At the revPBE+D3(BJ) level, Cd2TeSe (P-4m2, No. 115) shows a cell volume of 124.7 Å³ and a number of formula units Z of 1.
At the MACE-MPA-0 (machine-learned potential) level, Zn2Si2P2SbAs (P1) shows a cell volume of 176.9 Å³ and a number of atoms in the cell of 8.
According to HSEsol, CsSr2Br5 (I4/mcm, No. 140) has a cell volume of 1090 Å³, a number of formula units Z of 4 and a volume per atom of 34.06 Å³.
At the PET-OMat-S (machine-learned potential) level, ZnSiP2 (R3m, No. 160) shows a cell volume (hexagonal axes, Z = 3) of 234.9 Å³ and a volume per atom of 19.58 Å³.